Calculated properties

r2SCAN predicts that a random solid solution of Hf₀.₇₅Ti₂.₂₅Ni₂₀B₆ (Fm-3m) has a ΔH_mix of 0.8 meV/atom, an interaction parameter Ω of 0.039 eV per shared site, a mass density of 8.58 g/cm³ and a (V − V_Vegard)/V_Vegard of 0.0 %.
r2SCAN gives RhNi₄Mg (F-43m) an ε2^inter(0.5 eV) of 108, an ε2^inter(0.75 eV) of 67, an ε2^inter(1 eV) of 46, an ε2^inter(1.25 eV) of 28, an ε2^inter(1.5 eV) of 23 and an ε2^inter(2 eV) of 21.